First-principles data

According to r2SCAN, MnKP (P4/nmm) has a Neel temperature of 350 K, a mean field temperature of 1200 K, a Curie Weiss temperature of -2350 K, a magnon bandwidth of 139 meV and a slowest magnon speed of 7.9 km/s.
According to HSE06, Mn$_{3}$Br$_{7}$Cl (P3m1) has a sizes of the largest moments within atomic spheres (Mn) of 4.25 μB, a sizes of the largest moments within atomic spheres (Cl) of 0.11 μB and a sizes of the largest moments within atomic spheres (Br) of 0.10 μB.